Computed values

When PtGeTe [P213] is calculated with r²SCAN, the enthalpy of formation is -0.48 eV per atom.
We ran GGA-PBEsol on BeLi2GeSe4 [Ama2] and found that its enthalpy of formation is -0.64 eV per atom.